- KLiWBr6 in P-31c: r²SCAN+U+rVV10 net magnetic moment 2.00 μB per formula unit
- RuNi₆Pd₂ in Immm, orthorhombic: r²SCAN (remark: doubtful; another spin order may be lower) net magnetic moment 7.28 μB per formula unit